| formula | space group | theory | energy above hull [meV/atom] | cohesive energy [eV/atom] | density [g/cm³] | formation energy with spin-orbit coupling [eV/atom] |
|---|---|---|---|---|---|---|
| trigonal Rb₃Sb₂Br₉ | P-3m1 | r2SCAN+rVV10 | 14 | 2.80 | 4.07 | -1.268 |